DFT results

Calculations on a Se interstitial in lithium terbium selenide LiTbSe2 (space group R-3m, #166) with r²SCAN with HSE06 band edges (remark: further charges may be stable) yield a ZPL energy for electron capture by the +2 charge state of 1.84 eV, a relaxation energy E_rel (electron capture, initial charge +2) of 1.06 eV, an average phonon energy for electron capture in charge state +2 of 19 meV, a classical barrier height E_b for radiationless electron capture at defect charge +2 of 0.15 eV, a peak emission energy E_em for electron capture at charge +2 (if radiative) of 0.79 eV and a luminescence band width at 300 K for capture of an electron by the defect with charge +2 of 0.56 eV.
With r²SCAN with HSE06 band edges, we obtain for a S-on-Hg antisite defect in magnesium mercury sulfide MgHgS2 (space group P3m1, #156) (remark: further charges may be stable) a zero-phonon line for hole capture in charge state 0 of 0.92 eV, a reorganization energy for hole capture by the q = 0 defect of 0.53 eV, an average phonon energy ⟨ħω⟩ for hole trapping at a defect of charge 0 of 19 meV and a classical nonradiative hole-trapping barrier (defect charge 0 before capture) of 0.07 eV.
With r²SCAN+rVV10 with HSE06 band edges, we obtain for a Cl dopant on a S site in cesium dysprosium sulfide CsDyS4 (space group P4/nbm, #125) a ZPL energy for electron capture by the 0 charge state of 1.43 eV, a relaxation energy E_rel (electron capture, initial charge 0) of 0.45 eV, an average phonon energy for electron capture in charge state 0 of 29 meV, a HR factor S, lower limit (e⁻ capture, charge state 0) of 15.4, a classical barrier height E_b for radiationless electron capture at defect charge 0 of 0.53 eV and a peak emission energy E_em for electron capture at charge 0 (if radiative) of 0.98 eV.
Calculations on a N dopant on an O site in Ba2NdSbO6 (space group R-3, #148) with r²SCAN with HSE06 band edges (remark: further charges may be stable) yield a ZPL energy for electron capture by the 0 charge state of 3.41 eV.
Calculations on interstitial Fe in ZrO2 (space group P42/nmc) with HSE06 hybrid DFT (remark: further charges may be stable) yield a ZPL energy for electron capture by the +3 charge state of 3.20 eV, a relaxation energy E_rel (electron capture, initial charge +3) of 1.01 eV, an average phonon energy for electron capture in charge state +3 of 71 meV, a HR factor S, lower limit (e⁻ capture, charge state +3) of 14.1, a classical barrier height E_b for radiationless electron capture at defect charge +3 of 1.20 eV and a peak emission energy E_em for electron capture at charge +3 (if radiative) of 2.20 eV.
With r²SCAN with HSE06 band edges, we obtain for Ca on Al's site in Ca11Al14O32 (space group C2) (site 4c at 0.02 0.13 0.29) (remark: further charges may be stable) a ZPL energy for electron capture by the 0 charge state of 2.75 eV, a relaxation energy E_rel (electron capture, initial charge 0) of 1.22 eV, an average phonon energy for electron capture in charge state 0 of 63 meV, a HR factor S, lower limit (e⁻ capture, charge state 0) of 19.3, a classical barrier height E_b for radiationless electron capture at defect charge 0 of 0.48 eV and a peak emission energy E_em for electron capture at charge 0 (if radiative) of 1.53 eV.
With r²SCAN with HSE06 band edges, we obtain for a Ni dopant on a Be site in Ag2BeSiSe4 (space group I-4, #82) a zero-phonon line for hole capture in charge state -1 of 1.68 eV, a reorganization energy for hole capture by the q = -1 defect of 0.17 eV, an average phonon energy ⟨ħω⟩ for hole trapping at a defect of charge -1 of 30 meV, a Huang–Rhys factor (lower bound) for hole capture in the -1 charge state of 5.5, a classical nonradiative hole-trapping barrier (defect charge -1 before capture) of 3.41 eV and a luminescence band maximum for radiative capture of a hole by the defect with charge -1 of 1.51 eV.
Calculations on a Ge dopant on a S site in sphalerite (ZnS) with r²SCAN with HSE06 band edges yield a ZPL energy for electron capture by the +1 charge state of 2.12 eV, a relaxation energy E_rel (electron capture, initial charge +1) of 0.52 eV, an average phonon energy for electron capture in charge state +1 of 24 meV, a HR factor S, lower limit (e⁻ capture, charge state +1) of 21.6, a classical barrier height E_b for radiationless electron capture at defect charge +1 of 1.21 eV and a peak emission energy E_em for electron capture at charge +1 (if radiative) of 1.59 eV.
Calculations on a Na dopant on a Ti site in rutile TiO2 with r²SCAN with HSE06 band edges (remark: further charges may be stable) yield a ZPL energy for electron capture by the +1 charge state of 2.74 eV.
Calculations on a Se dopant on an As site in Cu6Zn3As4S12 (space group R3, #146) (Wyckoff position 9b at (0.16, 0.12, 1.0)) with r²SCAN with HSE06 band edges (remark: further charges may be stable) yield a ZPL energy for electron capture by the 0 charge state of 0.88 eV, a relaxation energy E_rel (electron capture, initial charge 0) of 0.25 eV, an average phonon energy for electron capture in charge state 0 of 25 meV, a HR factor S, lower limit (e⁻ capture, charge state 0) of 9.9, a classical barrier height E_b for radiationless electron capture at defect charge 0 of 0.40 eV and a peak emission energy E_em for electron capture at charge 0 (if radiative) of 0.63 eV.
With r²SCAN with HSE06 band edges, we obtain for a vacant O site in Mg3TeO6 (space group R3, #146) (Wyckoff position 9b at (0.05, 0.37, 0.28)) (remark: further charges may be stable) a ZPL energy for electron capture by the +2 charge state of 2.67 eV, a relaxation energy E_rel (electron capture, initial charge +2) of 1.65 eV, an average phonon energy for electron capture in charge state +2 of 58 meV, a HR factor S, lower limit (e⁻ capture, charge state +2) of 28.4, a classical barrier height E_b for radiationless electron capture at defect charge +2 of 0.16 eV and a peak emission energy E_em for electron capture at charge +2 (if radiative) of 1.03 eV.
Calculations on O vacancy in CaBi6V4O20 (space group P-1) (site 2i at 0.06 0.81 0.42) with r²SCAN with HSE06 band edges (remark: further charges may be stable) yield a zero-phonon line for hole capture in charge state +1 of 3.08 eV, a reorganization energy for hole capture by the q = +1 defect of 0.72 eV, an average phonon energy ⟨ħω⟩ for hole trapping at a defect of charge +1 of 75 meV, a Huang–Rhys factor (lower bound) for hole capture in the +1 charge state of 9.6, a classical nonradiative hole-trapping barrier (defect charge +1 before capture) of 1.92 eV and a luminescence band maximum for radiative capture of a hole by the defect with charge +1 of 2.36 eV.
Calculations on P on S's site in RbYS2 (space group R-3m) with r²SCAN+rVV10 with HSE06 band edges yield a ZPL energy for electron capture by the 0 charge state of 1.91 eV, a relaxation energy E_rel (electron capture, initial charge 0) of 0.56 eV, an average phonon energy for electron capture in charge state 0 of 26 meV, a HR factor S, lower limit (e⁻ capture, charge state 0) of 21.2, a classical barrier height E_b for radiationless electron capture at defect charge 0 of 0.81 eV and a peak emission energy E_em for electron capture at charge 0 (if radiative) of 1.35 eV.
Calculations on Zn on In's site in InPS4 (space group I-4) with r²SCAN with HSE06 band edges yield a ZPL energy for electron capture by the 0 charge state of 2.75 eV, a relaxation energy E_rel (electron capture, initial charge 0) of 0.75 eV, an average phonon energy for electron capture in charge state 0 of 34 meV, a HR factor S, lower limit (e⁻ capture, charge state 0) of 22.2, a classical barrier height E_b for radiationless electron capture at defect charge 0 of 1.34 eV and a peak emission energy E_em for electron capture at charge 0 (if radiative) of 2.00 eV.
With r²SCAN with HSE06 band edges, we obtain for Li on Zn's site in Mg2ZnS3 (space group Cc) (remark: further charges may be stable) a ZPL energy for electron capture by the 0 charge state of 3.09 eV, a relaxation energy E_rel (electron capture, initial charge 0) of 0.67 eV, an average phonon energy for electron capture in charge state 0 of 33 meV, a HR factor S, lower limit (e⁻ capture, charge state 0) of 20.4, a classical barrier height E_b for radiationless electron capture at defect charge 0 of 2.16 eV and a peak emission energy E_em for electron capture at charge 0 (if radiative) of 2.41 eV.
With r²SCAN with HSE06 band edges, we obtain for a Tl dopant on a Pb site in CsPbAsO4 (space group P21/m, #11) a ZPL energy for electron capture by the 0 charge state of 3.24 eV, a relaxation energy E_rel (electron capture, initial charge 0) of 1.44 eV, an average phonon energy for electron capture in charge state 0 of 43 meV, a classical barrier height E_b for radiationless electron capture at defect charge 0 of 0.56 eV, a peak emission energy E_em for electron capture at charge 0 (if radiative) of 1.80 eV and a luminescence band width at 300 K for capture of an electron by the defect with charge 0 of 0.71 eV.
With r²SCAN with HSE06 band edges, we obtain for N on S's site in CaIn2S4 (space group Cccm) (site 8l at 0.21 0.93 0) (remark: further charges may be stable) a ZPL energy for electron capture by the 0 charge state of 1.88 eV, a relaxation energy E_rel (electron capture, initial charge 0) of 1.09 eV, an average phonon energy for electron capture in charge state 0 of 20 meV, a HR factor S, lower limit (e⁻ capture, charge state 0) of 53.1, a classical barrier height E_b for radiationless electron capture at defect charge 0 of 0.14 eV and a peak emission energy E_em for electron capture at charge 0 (if radiative) of 0.79 eV.
With r²SCAN with HSE06 band edges, we obtain for a Cu interstitial in Sr(NO3)2 (space group Pa-3, #205) (remark: further charges may be stable) a zero-phonon line for hole capture in charge state 0 of 4.26 eV, a reorganization energy for hole capture by the q = 0 defect of 0.86 eV, an average phonon energy ⟨ħω⟩ for hole trapping at a defect of charge 0 of 87 meV, a Huang–Rhys factor (lower bound) for hole capture in the 0 charge state of 9.9, a classical nonradiative hole-trapping barrier (defect charge 0 before capture) of 3.35 eV and a luminescence band maximum for radiative capture of a hole by the defect with charge 0 of 3.40 eV.
With r²SCAN+rVV10 with HSE06 band edges, we obtain for a F dopant on a Se site in GeAsSe (space group C2/m, #12) a ZPL energy for electron capture by the +1 charge state of 0.67 eV and a classical barrier height E_b for radiationless electron capture at defect charge +1 of 0.00 eV.
Calculations on a vacant O site in Ag2SeO3 (space group P21/c, #14) (at (0.31, 0.22, 0.81) on a 4e lattice site) with r²SCAN with HSE06 band edges (remark: further charges may be stable; From another starting structure this defect rearranged the whole cell, so a lower form exists, its energies are upper limits, and its levels may be wrong) yield a ZPL energy for electron capture by the +1 charge state of 1.88 eV, a relaxation energy E_rel (electron capture, initial charge +1) of 0.61 eV, an average phonon energy for electron capture in charge state +1 of 52 meV, a classical barrier height E_b for radiationless electron capture at defect charge +1 of 0.66 eV, a peak emission energy E_em for electron capture at charge +1 (if radiative) of 1.27 eV and a luminescence band width at 300 K for capture of an electron by the defect with charge +1 of 0.48 eV.
Calculations on a vacant As site in Cd2Sn2AsP3 (space group C2, #5) with r²SCAN+rVV10 with HSE06 band edges (remark: further charges may be stable) yield a zero-phonon line for hole capture in charge state -1 of 0.60 eV, a reorganization energy for hole capture by the q = -1 defect of 0.14 eV, an average phonon energy ⟨ħω⟩ for hole trapping at a defect of charge -1 of 20 meV, a Huang–Rhys factor (lower bound) for hole capture in the -1 charge state of 6.8, a classical nonradiative hole-trapping barrier (defect charge -1 before capture) of 0.40 eV and a luminescence band maximum for radiative capture of a hole by the defect with charge -1 of 0.47 eV.
Calculations on a Sn-on-Mg antisite defect in copper magnesium tin telluride Cu2MgSnTe4 (space group I-42m, #121) with r²SCAN+rVV10 with HSE06 band edges (remark: further charges may be stable) yield a zero-phonon line for hole capture in charge state 0 of 0.56 eV, a reorganization energy for hole capture by the q = 0 defect of 0.20 eV, an average phonon energy ⟨ħω⟩ for hole trapping at a defect of charge 0 of 13 meV, a Huang–Rhys factor (lower bound) for hole capture in the 0 charge state of 16.4, a classical nonradiative hole-trapping barrier (defect charge 0 before capture) of 0.15 eV and a luminescence band maximum for radiative capture of a hole by the defect with charge 0 of 0.35 eV.
With r²SCAN+rVV10 with HSE06 band edges, we obtain for a vacant S site in SrLaAuSe2S (space group Cmcm, #63) (remark: further charges may be stable) a ZPL energy for electron capture by the +2 charge state of 1.38 eV, a relaxation energy E_rel (electron capture, initial charge +2) of 0.53 eV, an average phonon energy for electron capture in charge state +2 of 11 meV, a HR factor S, lower limit (e⁻ capture, charge state +2) of 47.5, a classical barrier height E_b for radiationless electron capture at defect charge +2 of 0.34 eV and a peak emission energy E_em for electron capture at charge +2 (if radiative) of 0.85 eV.
With r²SCAN with HSE06 band edges, we obtain for a vacant Li site in lithium tantalum oxide Li5TaO5 (space group C2/m, #12) (at (0, 0, 0), Wyckoff 2a) a ZPL energy for electron capture by the 0 charge state of 3.93 eV, a relaxation energy E_rel (electron capture, initial charge 0) of 1.45 eV, an average phonon energy for electron capture in charge state 0 of 63 meV, a HR factor S, lower limit (e⁻ capture, charge state 0) of 23.0, a classical barrier height E_b for radiationless electron capture at defect charge 0 of 1.07 eV and a peak emission energy E_em for electron capture at charge 0 (if radiative) of 2.48 eV.
With r²SCAN with HSE06 band edges, we obtain for K on Ba's site in BaLa2In2O7 (space group P42/mnm) (remark: further charges may be stable) a ZPL energy for electron capture by the 0 charge state of 3.48 eV, a relaxation energy E_rel (electron capture, initial charge 0) of 1.01 eV, an average phonon energy for electron capture in charge state 0 of 46 meV, a HR factor S, lower limit (e⁻ capture, charge state 0) of 22.2, a classical barrier height E_b for radiationless electron capture at defect charge 0 of 1.51 eV and a peak emission energy E_em for electron capture at charge 0 (if radiative) of 2.47 eV.
Calculations on a Cu interstitial in beta-Ga2O3 with HSE06 hybrid DFT yield a ZPL energy for electron capture by the +2 charge state of 2.88 eV, a relaxation energy E_rel (electron capture, initial charge +2) of 1.24 eV, an average phonon energy for electron capture in charge state +2 of 60 meV, a HR factor S, lower limit (e⁻ capture, charge state +2) of 20.7, a classical barrier height E_b for radiationless electron capture at defect charge +2 of 0.54 eV and a peak emission energy E_em for electron capture at charge +2 (if radiative) of 1.64 eV.
Calculations on an Ir-on-Y antisite defect in yttrium iridium oxide Y3IrO6 (space group R-3, #148) with r²SCAN with HSE06 band edges yield a zero-phonon line for hole capture in charge state -2 of 1.95 eV, a reorganization energy for hole capture by the q = -2 defect of 0.56 eV, an average phonon energy ⟨ħω⟩ for hole trapping at a defect of charge -2 of 46 meV, a Huang–Rhys factor (lower bound) for hole capture in the -2 charge state of 12.1, a classical nonradiative hole-trapping barrier (defect charge -2 before capture) of 0.86 eV and a luminescence band maximum for radiative capture of a hole by the defect with charge -2 of 1.39 eV.
Calculations on an Al dopant on a Si site in spurrite Ca5Si2O8(CO3) (at (0.44, 0.22, 0.37) on a 4e lattice site) with r²SCAN with HSE06 band edges (remark: further charges may be stable) yield a ZPL energy for electron capture by the 0 charge state of 4.73 eV, a relaxation energy E_rel (electron capture, initial charge 0) of 1.30 eV, an average phonon energy for electron capture in charge state 0 of 64 meV, a HR factor S, lower limit (e⁻ capture, charge state 0) of 20.4, a classical barrier height E_b for radiationless electron capture at defect charge 0 of 2.25 eV and a peak emission energy E_em for electron capture at charge 0 (if radiative) of 3.43 eV.
With r²SCAN with HSE06 band edges, we obtain for a F dopant on an O site in dolomite CaMg(CO3)2 (space group R-3, #148) a zero-phonon line for hole capture in charge state 0 of 3.84 eV, a reorganization energy for hole capture by the q = 0 defect of 2.68 eV, an average phonon energy ⟨ħω⟩ for hole trapping at a defect of charge 0 of 70 meV, a Huang–Rhys factor (lower bound) for hole capture in the 0 charge state of 38.3, a classical nonradiative hole-trapping barrier (defect charge 0 before capture) of 0.13 eV and a luminescence band maximum for radiative capture of a hole by the defect with charge 0 of 1.17 eV.
With r²SCAN with HSE06 band edges, we obtain for Zn vacancy in ZnBeSe2 (space group I-42d) a ZPL energy for electron capture by the -1 charge state of 2.35 eV, a relaxation energy E_rel (electron capture, initial charge -1) of 0.36 eV, an average phonon energy for electron capture in charge state -1 of 43 meV, a HR factor S, lower limit (e⁻ capture, charge state -1) of 8.4, a classical barrier height E_b for radiationless electron capture at defect charge -1 of 2.71 eV and a peak emission energy E_em for electron capture at charge -1 (if radiative) of 1.98 eV.
Calculations on a vacant Ag site in silver magnesium indium telluride AgMg2InTe4 (space group I-42m, #121) with r²SCAN+rVV10 with HSE06 band edges (remark: further charges may be stable) yield a ZPL energy for electron capture by the 0 charge state of 1.82 eV, a relaxation energy E_rel (electron capture, initial charge 0) of 0.31 eV, an average phonon energy for electron capture in charge state 0 of 19 meV, a HR factor S, lower limit (e⁻ capture, charge state 0) of 16.7, a classical barrier height E_b for radiationless electron capture at defect charge 0 of 1.84 eV and a peak emission energy E_em for electron capture at charge 0 (if radiative) of 1.51 eV.
Calculations on an As interstitial in CuAu-I ordered InGaAs2 with r²SCAN+rVV10 with HSE06 band edges yield a zero-phonon line for hole capture in charge state 0 of 0.53 eV and a reorganization energy for hole capture by the q = 0 defect of 0.55 eV.